* cubic Ga₂Li in Fm3̄m, cubic: PBE unit-cell volume (Z = 4) 215.4 Å³
* tetragonal Sn₂Os₂Hf₃ in I4/mmm, tetragonal: r2SCAN unit cell volume (Z = 2) 284.9 Å³
* trigonal Ru₂Sr₂Ba₂O₉ in P321, trigonal: r2SCAN cell volume 217.8 Å³, number of atoms in the cell 15
* rhombohedral SbNi₂GaO₆ in R3, rhombohedral: SCAN+rVV10 volume of the conventional unit cell (hexagonal axes) 305.1 Å³, number of atoms in the cell 30
* SrAgAs in P63/mmc: HSE06 volume of the unit cell (Z = 2) 150.2 Å³, volume per atom 25.04 Å³
* SrSiH6 in R-3m: PBEsol+D3 unit cell volume (hexagonal axes, 24 atoms) 221.9 Å³, volume per atom 9.247 Å³
* tetragonal Mo₂NbC in I4/mmm, tetragonal: r2SCAN volume of the unit cell (8 atoms) 111.1 Å³
* zinc-blende AlP in F-43m: PBEsol cell volume V 163.8 Å³, number of formula units Z 4
* orthorhombic NbW₂VC₄ in Cmmm, orthorhombic: r2SCAN unit cell volume (Z = 2) 163.7 Å³
* SrMgF4 in Cmc21: r2SCAN cell volume 317.3 Å³, number of atoms in the cell 24
* ScAgTe2 in R3m: LDA cell volume (hexagonal axes) 323.7 Å³, number of atoms in the cell 12
* tetragonal PbAu₂U in P4/mmm, tetragonal: r2SCAN unit cell volume 94.32 Å³, number of atoms in the cell 4